## IrRu (P-6m2)
PET-MAD-S 1.6 (machine-learned potential) results
unit-cell volume: 27.87 Å³
number of formula units Z: 1
volume per atom: 13.94 Å³

## In2CuAsTe2 (I-4m2)
r²SCAN+rVV10 results
unit-cell volume: 351.1 Å³
number of formula units Z: 2

## Al2EuGe (Pnma)
r2SCAN meta-GGA results
unit-cell volume: 345.4 Å³
number of atoms in the cell: 16

## Zn3CuPo4 (P-43m)
r²SCAN+rVV10 results
unit-cell volume: 239.8 Å³
number of atoms in the cell: 8

## zinc blende ZnS
Stillinger-Weber (force field) results
unit-cell volume: 158.0 Å³
number of formula units Z: 4
volume per atom: 19.75 Å³

## Ni2YLa2B2N3 (I4/mmm)
r²SCAN+rVV10 results
unit-cell volume: 265.3 Å³
number of formula units Z: 2

## TaOI2 (C2/m)
r²SCAN+rVV10 results
unit-cell volume: 423.5 Å³
number of atoms in the cell: 16

## IrNi7 (P4/mmm)
DFT (PBEsol) results
unit-cell volume: 88.13 Å³
number of atoms in the cell: 8

## Al8Au (I4/mmm)
EAM (force field) results
unit-cell volume: 301.3 Å³
number of atoms in the cell: 18

## CsCl-type CsBr (Pm-3m)
DFT (PBE) results
unit-cell volume (Z = 1): 84.30 Å³
volume per atom: 42.15 Å³

## ZrNi2Cu (Cmcm)
r2SCAN meta-GGA results
unit-cell volume: 212.2 Å³
number of atoms in the cell: 16

## Zn2BeTeSe2 (Cm)
r2SCAN meta-GGA results
unit-cell volume: 545.2 Å³
number of atoms in the cell: 24

## SrTe2S (P-421m)
r²SCAN+rVV10 results
unit-cell volume (8 atoms): 243.3 Å³

## ZnWSe4 (C2/c)
rVV10 results
unit-cell volume: 622.3 Å³
number of atoms in the cell: 24

## TiCdSO6 (P-31c)
r2SCAN meta-GGA results
unit-cell volume: 194.5 Å³
number of atoms in the cell: 18

## InPt5Hf (P4/mmm)
DFT-LDA results
unit-cell volume (Z = 1): 118.1 Å³
volume per atom: 16.87 Å³

## RbBO2 (R-3c)
vdW-DF-cx results
unit-cell volume (hexagonal axes): 1151 Å³
number of formula units Z: 18

## CuCo (R-3m)
MACE-MPA-0 (machine-learned potential) results
unit-cell volume (hexagonal axes): 68.69 Å³
number of atoms in the cell: 6

## CoRu3Sc4 (Fmmm)
r2SCAN meta-GGA results
unit-cell volume (32 atoms): 513.4 Å³

## TiAg2Cs2S4 (P42/mcm)
r²SCAN0 results
unit-cell volume (18 atoms): 508.1 Å³

## AlHg2AgTe4 (I-42m)
DFT-LDA results
unit-cell volume (Z = 2): 495.2 Å³

## Bi4Rh (P4/nbm)
DFT (PBEsol) results
unit-cell volume (Z = 2): 265.3 Å³

## CsPr5Ru9Ir3Si10Bi2 (Pmm2)
r2SCAN meta-GGA results
unit-cell volume: 582.9 Å³
number of formula units Z: 1
volume per atom: 19.43 Å³

## AlOF (Pmn21)
r²SCAN+D4 results
unit-cell volume (6 atoms): 55.62 Å³